Ag4O3 [C2/c]; DFT (r2SCAN); average Bader volume of Ag 19.3 Å^3; average Bader volume of O 11.7 Å^3